Calculated properties

formula  space group  functional  result
GeS2  P42/mnm  DFT-PBE  volume of the conventional unit cell (Z = 2) 125.1 Å³
Mn4Rh4BiSb3  P-43m, no. 215  DFT-HSE06  volume of the conventional unit cell 234.2 Å³; number of formula units Z 1; volume per atom 19.51 Å³